compound & symmetry & functional & result \\
\hline
Ca2SrZr2O7 & I4/mmm & r2SCAN+D3(BJ) & volume of the conventional unit cell 340.7 Å³; number of formula units Z 2 \\
K2LiBi & Cmcm & MACE-MPA-0 (machine-learned potential) & volume of the conventional unit cell 605.9 Å³; number of atoms in the cell 16 \\
W2Mo2Si7Ge & I4mm & DFT-PBEsol & volume of the conventional unit cell 324.1 Å³; number of formula units Z 2; volume per atom 13.50 Å³ \\
orthorhombic NbTa$_3$TiC$_5$ & Imm2 & DFT-PBE & volume of the conventional unit cell (20 atoms) 220.9 Å³ \\
rhombohedral ZrMnO$_3$ & R-3 & DFT-r2SCAN & volume of the conventional unit cell (hexagonal axes) 366.9 Å³; number of formula units Z 6; volume per atom 12.23 Å³ \\
monoclinic RhBaGe & P2$_1$/c & DFT-r2SCAN & volume of the conventional unit cell (12 atoms) 323.9 Å³ \\
Mn10CuGe5 & I422 & DFT-r2SCAN & volume of the conventional unit cell (Z = 2) 460.2 Å³; volume per atom 14.38 Å³ \\
rhombohedral ZnNiCaSr & R3m & r2SCAN+rVV10 & volume of the conventional unit cell (hexagonal axes) 340.9 Å³; number of formula units Z 3 \\
monoclinic MoWSe$_2$Te$_2$ & Pm & rev-vdW-DF2 & volume of the conventional unit cell 281.0 Å³; number of formula units Z 2 \\
rhombohedral Ir$_3$Ru$_3$V$_2$ & R-3m & DFT-PBEsol & volume of the conventional unit cell (hexagonal axes) 322.6 Å³; number of formula units Z 3 \\
monoclinic CoCuBi$_2$O$_6$ & C2/m & r2SCAN+U+rVV10 & volume of the conventional unit cell 527.2 Å³; number of formula units Z 4 \\
tetragonal Zn$_4$Ni$_3$Hf & I4/mmm & DFT (LDA) & volume of the conventional unit cell (Z = 2) 205.0 Å³ \\
cubic Zn$_7$Ta & Fm-3m & PET-OMat-S (machine-learned potential) & volume of the conventional unit cell 494.5 Å³; number of formula units Z 4 \\
orthorhombic AlGaN$_2$ & Pna2$_1$ & r2SCANh & volume of the conventional unit cell 173.0 Å³; number of formula units Z 4 \\
hexagonal WV$_3$B$_8$ & P6/mmm & DFT-PBEsol & volume of the conventional unit cell (Z = 1) 95.31 Å³ \\
TaNi4 & I4/m & DFT-PBEsol & volume of the conventional unit cell (Z = 2) 116.3 Å³ \\